{"formula": "Na2LiInBr2Cl4", "sg": "P1", "xc": "vdW-DF-cx", "remark": "doubtful: it includes the strain energy of another functional's geometry", "energy of mixing from Na2LiInBr6 and Na2LiInCl6 in the R3 structure [meV/atom]": -0.004}